{"compound": "Rb2NaMnF6 (rubidium sodium manganese fluoride)", "space_group": "I4/mmm", "system": "start: r²SCAN", "method": "G0W0@r2SCAN", "fundamental gap from single-shot GW on top of r²SCAN [eV]": 4.84, "minimum spin-conserving direct band gap (r2SCAN+G0W0) [eV]": 4.89, "spin splitting of the conduction band edge (r2SCAN+G0W0) [eV]": 1.69, "exchange splitting of the valence band maximum from G₀W₀ on top of r²SCAN [eV]": 3.18}
{"compound": "CuPdO2 (copper palladium oxide)", "space_group": "Pmna", "system": "start: r²SCAN", "method": "G0W0@r2SCAN", "fundamental gap from single-shot GW on top of r²SCAN [eV]": 1.74, "minimum spin-conserving direct band gap (r2SCAN+G0W0) [eV]": 1.91, "spin splitting of the conduction band edge (r2SCAN+G0W0) [eV]": 0.00, "exchange splitting of the valence band maximum from G₀W₀ on top of r²SCAN [eV]": 0.00}
{"compound": "Sc3VO6 (scandium vanadium oxide)", "space_group": "R-3", "system": "start: r²SCAN", "method": "G0W0@r2SCAN", "fundamental gap from single-shot GW on top of r²SCAN [eV]": 2.22, "minimum spin-conserving direct band gap (r2SCAN+G0W0) [eV]": 2.24, "spin splitting of the conduction band edge (r2SCAN+G0W0) [eV]": 0.94, "exchange splitting of the valence band maximum from G₀W₀ on top of r²SCAN [eV]": 3.31}